Simulation summary

La2Fe3 (P-3m1); DFT (PBEsol); unit cell volume: 111.7 Å³; number of atoms in the cell: 5
BaCO3 (P63/mmc); DFT (LDA); unit cell volume (Z = 2): 130.2 Å³